formula	symmetry	method	cohesive energy of the solid [eV per atom]	total DOS at the Fermi energy [per eV per atom]
Ba$_{2}$O$_{6}$PdTe	Fm-3m, No. 225	r2SCAN meta-GGA	4.66	0.011